First-principles data

melt-quenched amorphous Hf0.53Zr0.26Al0.13Ba0.08O1.17N0.46 | r2SCAN+rVV10 (remark: a learned potential made the glass) | density: 7.474 g/cm³ | Young's modulus: 141.612 GPa | mean coordination of the cations: 5.960 | mean bond length: 2.176 Å | formation energy: -3.023 eV/atom
MnRuNiAl (space group F-43m), +0.75% uniaxial strain along [001] | r²SCAN | density: 7.896 g/cm³ | mean distance to the nearest neighbour: 2.546 Å | shortest distance from Mn to its first shell of neighbours: 2.546 Å | longest distance from Mn to its first shell of neighbours: 2.546 Å | mean transverse strain: -0.247 %